Formula  Space group  Theory  Remark  Result
SnGe4Pb  P3m1  GGA-PBEsol  -  unit cell volume 166.0 Å³; number of formula units Z 1
TaGe2  I4/mmm  GGA-PBE  -  unit cell volume (Z = 2) 98.74 Å³
Ga3P2As  P3m1  GGA-PBEsol  -  unit cell volume (Z = 1) 125.6 Å³
InRh6Ir  P4/mmm  HSE  -  unit cell volume 113.9 Å³; number of formula units Z 1
LaPdCuGa  R3m  r2SCAN+rVV10  -  unit cell volume (hexagonal axes, Z = 3) 239.5 Å³; volume per atom 19.96 Å³
AlGa4TlP6  P3m1  GGA-PBEsol  -  unit cell volume 254.6 Å³; number of formula units Z 1
At2Br5Cl  Cm  SCAN+rVV10  -  unit cell volume 550.1 Å³; number of atoms in the cell 16; volume per atom 34.38 Å³
K6O2Se  P-31m  SevenNet-l3i5 (machine-learned potential)  -  unit cell volume (9 atoms) 285.2 Å³
PbPd6La  P4/mmm  MACE-MPA-0 (machine-learned potential)  -  unit cell volume 146.1 Å³; number of atoms in the cell 8
CoSbS3  C2/m  r2SCAN+rVV10  -  unit cell volume (20 atoms) 398.5 Å³
Al3Ga2P2Sb3  Cm  GGA-PBEsol  -  unit cell volume 505.6 Å³; number of formula units Z 2
AuFe2C  C2/m  PET-OMat-S (machine-learned potential)  -  unit cell volume 92.93 Å³; number of atoms in the cell 8
Hg4CdSTe4  Imm2  GGA-PBEsol  -  unit cell volume 663.1 Å³; number of formula units Z 2
TaZrCrC3  Imm2  SevenNet-0 (machine-learned potential)  -  unit cell volume (Z = 2) 134.4 Å³
Au3La3SbP2H3  R3  rMS-RPBEl  -  unit cell volume (hexagonal axes, Z = 3) 672.7 Å³
Pb3SeTe2  Immm  r²SCAN  -  unit cell volume (12 atoms) 396.7 Å³; volume per atom 33.06 Å³
Cr  Pm-3n  r2SCAN+rVV10  -  unit cell volume (8 atoms) 91.02 Å³
BiMgBa2Sb  Cmc21  HSE  -  unit cell volume (20 atoms) 787.2 Å³
NbRh  P21/m  r²SCAN  -  unit cell volume (Z = 2) 63.29 Å³
Ti5Zr2HfN4  Amm2  PET-OMat-S (machine-learned potential)  -  unit cell volume 330.7 Å³; number of formula units Z 2
ScLuCaTe2Se2  P2/m  PET-OMat-S (machine-learned potential)  -  unit cell volume (Z = 1) 208.0 Å³; volume per atom 29.71 Å³
W2NbPb2O8  Pmmm  r²SCAN  -  unit cell volume 183.3 Å³; number of formula units Z 1
Al2IrLi3  P-3m1  r²SCAN  -  unit cell volume (12 atoms) 178.4 Å³
HfCr3N4  Pm-3m  SevenNet-l3i5 (machine-learned potential)  not the ground state  unit cell volume 78.38 Å³; number of atoms in the cell 8; volume per atom 9.797 Å³
ZrLu3As4  Cmmm  GGA-PBEsol  -  unit cell volume (Z = 2) 340.8 Å³; volume per atom 21.30 Å³
CdS  P63/mmc  r²SCAN  -  unit cell volume (4 atoms) 82.63 Å³
HfMg2GeO6  R3  LDA  -  unit cell volume (hexagonal axes, Z = 3) 306.4 Å³; volume per atom 10.21 Å³
Cr2Pd3Pt3  Pmmm  r²SCAN  -  unit cell volume (8 atoms) 118.5 Å³
Ga3Co2Hf3  P-62m  GGA-PBEsol  -  unit cell volume 126.9 Å³; number of formula units Z 1; volume per atom 15.87 Å³
Ag2Sr  Imma  PET-OMAD-S (machine-learned potential)  -  unit cell volume (12 atoms) 293.9 Å³
Sn7BeLa14Ca6O42  R3  r²SCAN  -  unit cell volume (hexagonal axes, 210 atoms) 3001 Å³
CuKSe  Cmcm  r2SCAN+rVV10  -  unit cell volume 320.0 Å³; number of atoms in the cell 12